Computed values

| Crystal | Symmetry | Case | Functional | Remark | Result |
|---|---|---|---|---|---|
| rhombohedral Cr4V9 | #166 | - | PBEsol | - | mean density of states in a window of roughly ±0.4 eV centred on E_F 1.080 states/eV per atom |
| monoclinic PtTeIBr | #11 | - | r²SCAN+rVV10 | - | energy above the hull (EAH) 3 meV per atom; energy of cohesion 3.24 eV per atom; volumetric mass density 7.90 g/cm3; formation energy per atom including spin-orbit coupling -0.319 eV per atom |
| Y8Sn3AsTe4 | R-3m | - | r²SCAN+rVV10 | - | Y-4d N(E_F) per eV per Y atom 0.30; Sn-5s N(E_F) per eV per Sn atom 0.001; Sn-5p N(E_F) per eV per Sn atom 0.14; As-4s N(E_F) per eV per As atom 0.001; As-4p N(E_F) per eV per As atom 0.036; Te-5s N(E_F) per eV per Te atom 0.001 |
| Rb3PbNi2F9 | P-3m1 | - | r²SCAN+U | - | Néel point 59 K; T_MF 106 K; Curie–Weiss θ -106 K; spin-wave bandwidth 27 meV; fastest spin-wave speed 10 km s⁻¹; slowest spin-wave velocity v_sw 7.3 km s⁻¹ |
| Co0.74Fe0.11Y0.1B0.05 glass | - | - | r2SCAN | a learned potential made the glass | vibrational specific heat (harmonic, T = 500 K) 0.408 kJ/(kg K); vibrational specific heat (harmonic, T = 600 K) 0.412 kJ/(kg K) |
| Pd5Te2 | C2/m | - | r2SCAN | - | heat of formation -0.27 eV per atom |
| Cs2LiAlAs2 | Ibam | - | HSE06 | - | computed bandgap 2.13 eV |
| rhombohedral Fe2SiO4 | #148 | - | HSE06 | - | computed bandgap 3.11 eV |
| CaLaGaO4 | Pnma | holes | r²SCAN with spin–orbit coupling | The holes are so heavy that they may hop rather than move in bands, which the calculation assumes | maximum PF/τ at 300 K 9.3 ×10¹⁰ W/(m K² s); maximum PF/τ at 600 K 12 ×10¹⁰ W/(m K² s); maximum PF/τ at 900 K 12 ×10¹⁰ W/(m K² s) |
| NaHoCdCl6 | P-31c | - | r²SCAN+rVV10 | - | m_e* in the ab plane 0.63 m_0; electron mass parallel to the c-axis 1.4 m_0 |
| B2 AlCo | #221 | +4.5% shear strain between [001] and [110] | PBEsol | - | lowest zone-center optical phonon frequency (negative if imaginary) 309.6 cm-1 |
| Sc2Mn3Al2B3 | C2/m | - | r2SCAN | - | K_0 102 GPa |